r²SCAN+rVV10 shifted to the HSE06 gap predicts that C<sub>10</sub>H<sub>15</sub>Cl<sub>2</sub>CrO (space group P-1) has a refractive index at 589 nm for light polarized at 14° to b of 1.81, a refractive index at 32° from [001] at a wavelength of 589 nm of 1.84 and a principal refractive index at 589 nm (32° from a) of 1.90.
r²SCAN shifted to the HSE06 gap predicts that O9 Pu2 Rb3 Tl1 (space group P-3m1) has an index of refraction at 589 nm for light polarized perpendicular to the c-axis of 3.41 and a refractive index at 589 nm for light polarized along c of 3.88.
r²SCAN shifted to the HSE06 gap gives Na4 O8 Pd3 Zn1 (space group C2/m) a refractive index at 21° from [001] at a wavelength of 589 nm of 2.37, a refractive index along the b axis at 589 nm of 2.70 and a principal refractive index at 589 nm (53° from a) of 3.39.
r²SCAN shifted to the HSE06 gap gives Pt2ZrO6 (space group P-31m) an index of refraction at 589 nm for light polarized perpendicular to the c-axis of 2.70 and a refractive index at 589 nm for light polarized along c of 2.51.
r²SCAN shifted to the HSE06 gap predicts that Mg1 O10 P2 Ti2 (space group P2<sub>1</sub>/c) has a principal refractive index at 589 nm (42° from a) of 1.82, a refractive index along the b axis at 589 nm of 1.83 and a refractive index at 13° from [001] at a wavelength of 589 nm of 2.00.
r²SCAN shifted to the HSE06 gap predicts that Sr2NdCu2NbO8 (space group I4/mcm) has an index of refraction at 589 nm for light polarized perpendicular to the c-axis of 2.49 and a refractive index at 589 nm for light polarized along c of 2.14.
r²SCAN shifted to the HSE06 gap gives Na4 O3 Zn1 (space group Cc) a refractive index at 4° from [001] at a wavelength of 589 nm of 1.73, a refractive index along the b axis at 589 nm of 1.77 and a RI at 589 nm (almost normal to the bc plane) of 1.82.
r²SCAN+rVV10 shifted to the HSE06 gap predicts that Ag1 Na1 Se3 U1 (space group Cmcm) has a refractive index at 589 nm for light polarized along a of 2.81, a refractive index along the b axis at 589 nm of 2.51 and a refractive index at 589 nm for light polarized along c of 2.97.
r²SCAN+U shifted to the HSE06 gap predicts that ordered Ba<sub>0.125</sub>Sr<sub>0.875</sub>MoO<sub>3</sub> (space group P2) has a refractive index at 589 nm for light polarized along a of 1.44, a refractive index at 589 nm for light polarized along c of 2.66 and a refractive index along the b axis at 589 nm of 2.68.
r²SCAN+rVV10 shifted to the HSE06 gap predicts that Ag1 As1 Ba1 (space group P6<sub>3</sub>/mmc) has an index of refraction at 589 nm for light polarized perpendicular to the c-axis of 4.56 and a refractive index at 589 nm for light polarized along c of 3.62.
r²SCAN shifted to the HSE06 gap gives Nb1 O4 Zr1 (space group C2/m) a refractive index along the b axis at 589 nm of 2.03, a principal refractive index at 589 nm (19° from a) of 2.10 and a refractive index at 39° from [001] at a wavelength of 589 nm of 3.10.
r²SCAN shifted to the HSE06 gap+SOC gives Cl5 Cs3 I2 Sr2 (space group I4/mmm) an index of refraction at 589 nm for light polarized perpendicular to the c-axis of 1.71 and a refractive index at 589 nm for light polarized along c of 1.73.
r²SCAN shifted to the HSE06 gap predicts that F6 Na1 Os1 Tl1 (space group P312) has an index of refraction at 589 nm for light polarized perpendicular to the c-axis of 1.61 and a refractive index at 589 nm for light polarized along c of 1.62.
r²SCAN shifted to the HSE06 gap predicts that SrCoN3 (space group C2/m) has a refractive index along the b axis at 589 nm of 1.99, a principal refractive index at 589 nm (10° from a) of 3.28 and a refractive index at 24° from [001] at a wavelength of 589 nm of 3.82.
r²SCAN+rVV10 shifted to the HSE06 gap predicts that C<sub>6</sub>H<sub>7</sub>K<sub>2</sub>NO<sub>9</sub>S (space group P-1) has a RI at 589 nm (almost normal to the bc plane) of 1.50, a refractive index at 589 nm for light polarized at 40° to b of 1.73 and a refractive index at 25° from [001] at a wavelength of 589 nm of 2.54.
r²SCAN+U shifted to the HSE06 gap gives Mg30TiVO32 (space group P4/mmm) an index of refraction at 589 nm for light polarized perpendicular to the c-axis of 1.76 and a refractive index at 589 nm for light polarized along c of 1.78.
r²SCAN shifted to the HSE06 gap predicts that Li2BaSrAsP (space group P3m1) has an index of refraction at 589 nm for light polarized perpendicular to the c-axis of 3.16 and a refractive index at 589 nm for light polarized along c of 3.56.
r²SCAN shifted to the HSE06 gap gives CsRb2Np3O12 (space group R-3m) an index of refraction at 589 nm for light polarized perpendicular to the c-axis of 2.21 and a refractive index at 589 nm for light polarized along c of 2.00.
r²SCAN shifted to the HSE06 gap predicts that O4 Pt1 Sr2 (space group I4<sub>1</sub>/acd) has an index of refraction at 589 nm for light polarized perpendicular to the c-axis of 2.70 and a refractive index at 589 nm for light polarized along c of 2.33.
r²SCAN shifted to the HSE06 gap gives Ca1 F6 Ir1 (space group C2/m) a principal refractive index at 589 nm (7° from a) of 1.52, a refractive index at 589 nm for light polarized at 32° to b of 1.56 and a refractive index at 45° from [001] at a wavelength of 589 nm of 1.60.
r²SCAN shifted to the HSE06 gap gives Ba1 O9 Si4 (space group P-6c2) an index of refraction at 589 nm for light polarized perpendicular to the c-axis of 1.65 and a refractive index at 589 nm for light polarized along c of 1.64.
r²SCAN shifted to the HSE06 gap+SOC predicts that Be1 Bi1 F5 (space group C2/c) has a refractive index along the b axis at 589 nm of 1.56, a refractive index at 31° from [001] at a wavelength of 589 nm of 1.57 and a principal refractive index at 589 nm (59° from a) of 1.67.
r²SCAN shifted to the HSE06 gap gives O8 Pr3 Re1 (space group P2<sub>1</sub>/c) a refractive index approximately perpendicular to (001) at a wavelength of 589 nm of 2.42, a principal refractive index at 589 nm (6° from a) of 2.44 and a refractive index along the b axis at 589 nm of 2.47.
r²SCAN shifted to the HSE06 gap gives H1 Li1 O6 P2 (space group C2/c) a refractive index along the b axis at 589 nm of 1.51, an index of refraction at 589 nm for light polarized perpendicular to the ab-plane of 1.52 and a refractive index at 589 nm for light polarized along a of 1.57.